{"compound": "AgNiAuO4", "space_group": "Imma", "system": "at 300 K", "method": "r²SCAN+U", "third-order force as a percentage of the second-order force for classical thermal displacements": 18, "percentage contribution of four-phonon processes to the scattering of heat-carrying phonons": 5, "wave-like tunneling share of κ_L in percent": 16}
{"compound": "LiAg2AsSe4", "space_group": "I-4", "method": "r²SCAN+rVV10", "4d orbital population per Ag atom (occupied states)": 9.8, "occupied Ag 4d band centre relative to the VBM [eV]": -3.30, "4s orbital population per As atom (occupied states)": 1.5, "occupied As 4s band centre relative to the VBM [eV]": -12.58, "4p orbital population per As atom (occupied states)": 2.8, "4p orbital population per Se atom (occupied states)": 4.7}
{"compound": "LaFe4Sn6", "space_group": "I-42m", "method": "DFT (r2SCAN)", "5d orbital population per La atom (occupied states)": 2.3, "centroid of the occupied La 5d PDOS (E_F = 0) [eV]": -2.66, "4f orbital population per La atom (occupied states)": 0.2, "centroid of the occupied La 4f PDOS (E_F = 0) [eV]": -1.31, "3d orbital population per Fe atom (occupied states)": 6.8, "centroid of the occupied Fe 3d PDOS (E_F = 0) [eV]": -2.78}
{"compound": "Ga4Al3N3P4", "space_group": "Cm", "system": "C_N defect (next to 4 Al), 1 in 9", "method": "PBEsol+D3(BJ)", "remark": "doubtful", "total magnetization of the cell [μ_B]": 0.363, "largest atomic spin magnetic moment [μ_B]": 0.020}
{"compound": "Pr3TiSb5", "space_group": "P63/mcm", "system": "(10-10) surface, ending in Pr over Sb", "method": "r²SCAN+rVV10", "surface formation energy [J m-2]": 0.7}
{"compound": "Hg3SSe2", "space_group": "P3m1", "method": "DFT-LDA", "V/N [Å^3/atom]": 27}
{"compound": "Cs2NaNiCl6", "space_group": "P-3m1", "method": "r²SCAN+U+rVV10", "density of states at the Fermi energy [per eV per atom]": 0.30}
{"compound": "LaCuSbO", "space_group": "P4/nmm", "method": "DFT (r2SCAN)", "dip position in the reflection spectrum [nm]": 670, "R_min at the reflectivity dip [%]": 11}